Calculated properties

formula  space group  functional  remark  result
ZnCd5SnO8  Immm  PBEsol  -  unit cell volume 398.5 Å³; number of formula units Z 2; volume per atom 13.28 Å³
Mg₂ScPd₉  R3̄m, #166  PBEsol  -  unit cell volume (hexagonal axes, Z = 3) 597.3 Å³; volume per atom 16.59 Å³
Zr3Ta5N6  C2/m  r2SCAN  -  conventional cell volume (Z = 2) 349.1 Å³; volume per atom 12.47 Å³
PbSi₅N₈  R3̄m, #166  PBE  -  unit cell volume (hexagonal axes) 405.0 Å³; number of atoms in the cell 42
Y₃ZnCd₂In₆  C2/m, #12  HSE06  -  conventional cell volume 566.3 Å³; number of formula units Z 2
shandite-type Rh₃Pb₂S₂  -  LDA  -  volume of the unit cell (hexagonal axes) 385.0 Å³; number of atoms in the cell 21; volume per atom 18.33 Å³
Zn2SeTe  P2  Stillinger-Weber (force field)  doubtful: it relaxed to a cell whose proportions differ from the given one's by over 8%  unit cell volume (12 atoms) 291.2 Å³
Mg₂ZnAl  Pmmm, #47  r2SCAN  -  cell volume (Z = 1) 72.76 Å³; volume per atom 18.19 Å³